{"compound": "ordered W₀.₅Mo₀.₅O₃", "space_group": "Fm3̄m, No. 225", "method": "MACE-MPA-0 (machine-learned potential)", "conventional cell volume [Å³]": 458.3, "number of atoms in the cell": 32}
{"compound": "Y₂VO₈P", "space_group": "I4̄m2, No. 119", "method": "DFT (r2SCAN)", "unit cell volume (24 atoms) [Å³]": 304.1, "volume per atom [Å³]": 12.67}